Calculated properties

## YLu2NbO7 in Cmcm
MACE-MPA-0 (machine-learned potential) results
remark: without LO-TO splitting
highest phonon wavenumber at q = 0 (without LO–TO splitting): 893 1/cm

## Sr2(PO4)I in No. 14
DFT (r2SCAN) results
remark: without LO-TO splitting
highest phonon wavenumber at q = 0 (without LO–TO splitting): 1117 1/cm

## RhCo4 in No. 87
PET-OMat-S (machine-learned potential) results
remark: without LO-TO splitting
highest phonon wavenumber at q = 0 (without LO–TO splitting): 226 1/cm

## BeZn4S4Te in No. 160
DFT (PBEsol) results
remark: without LO-TO splitting
highest phonon wavenumber at q = 0 (without LO–TO splitting): 586 1/cm

## V7Ag in I4/mmm
PET-OMAD-S (machine-learned potential) results
remark: without LO-TO splitting
highest phonon wavenumber at q = 0 (without LO–TO splitting): 279 1/cm

## ZnHgSeTe in No. 156
DFT (r2SCAN) results
remark: without LO-TO splitting
highest phonon wavenumber at q = 0 (without LO–TO splitting): 214 1/cm

## InGa2As2Sb in No. 119
SevenNet-l3i5 (machine-learned potential) results
remark: without LO-TO splitting
highest phonon wavenumber at q = 0 (without LO–TO splitting): 222 1/cm

## PbZnTe2 in R3m, +2% biaxial strain in the (0001) plane, other dimensions held
rVV10 results
remark: without LO-TO splitting
highest phonon wavenumber at q = 0 (without LO–TO splitting): 179 1/cm

## CaMgO2 in No. 152
rigid-ion Morse (force field) results
remark: without LO-TO splitting
highest phonon wavenumber at q = 0 (without LO–TO splitting): 657 1/cm

## HfPt2Se5Te in No. 8
r²SCAN+D3(BJ) results
remark: without LO-TO splitting
highest phonon wavenumber at q = 0 (without LO–TO splitting): 241 1/cm

## Ag2MgSiS4 in No. 121
DFT (r2SCAN) results
remark: without LO-TO splitting
highest phonon wavenumber at q = 0 (without LO–TO splitting): 504 1/cm

## Cu2CdPbS2Te2 in Fmm2, at 2 GPa
DFT (LDA) results
remark: without LO-TO splitting
highest phonon wavenumber at q = 0 (without LO–TO splitting): 300 1/cm